Q: What does PBEsol give for WSiC2 (P3m1)?
A: The volume of the unit cell is 91.80 Å³ and the number of atoms in the cell is 8.

Task: estimate the r2SCAN result for GaIn3S6 (P1).
Answer: volume of the unit cell 257.1 Å³ and number of atoms in the cell 10